Calculated properties

Q: What does HSEsol give for Al2TeS2 [Cmc2_1, no. 36]?
A: The conventional cell volume (20 atoms) is 500.0 Å³.

Task: estimate the DFT (r2SCAN) result for the Sc-Bi compound Sc3Bi [P6_3/mmc, no. 194].
Answer: conventional cell volume (8 atoms) 188.8 Å³

Task: estimate the r2SCAN+D3(BJ) result for Ti3C2As [P63/mmc].
Answer: conventional cell volume (12 atoms) 144.0 Å³

Q: What does DFT (PBEsol) give for LiSnCl3 [Pm]?
A: The conventional cell volume (Z = 1) is 137.2 Å³ and the volume per atom is 27.44 Å³.

Q: What does DFT (r2SCAN) give for Cu4ScInAl2S4Se4 [C2, no. 5]?
A: The conventional cell volume (32 atoms) is 679.7 Å³.

Task: estimate the DFT (PBEsol) result for the yttrium palladium silicide Y2PdSi [P2_1/m, no. 11].
Answer: conventional cell volume 175.3 Å³ and number of atoms in the cell 8

Q: What does DFT (PBE) give for TiWO4 [P-421m]?
A: The conventional cell volume is 133.2 Å³ and the number of formula units Z is 2.

Task: estimate the r2SCAN+D3(BJ)-ATM result for the molybdenum ruthenium silicide MoRuSi [I4mm, no. 107].
Answer: conventional cell volume (Z = 2) 80.33 Å³

Q: What does r2SCAN+rVV10 give for CsSnSbTe3 [P3m1, no. 156]?
A: The conventional cell volume is 219.5 Å³ and the number of atoms in the cell is 6.

Task: estimate the hybrid DFT (HSE06) result for RbAlIn2I6 [R3].
Answer: conventional cell volume (hexagonal axes) 1370 Å³ and number of atoms in the cell 30

Q: What does PBE+D3(BJ) give for VPtSSe3 [P3m1]?
A: The conventional cell volume (6 atoms) is 116.4 Å³.

Q: What does r2SCAN+rVV10 give for AgSb4Se7 [P-3m1, no. 164]?
A: The conventional cell volume (12 atoms) is 309.7 Å³.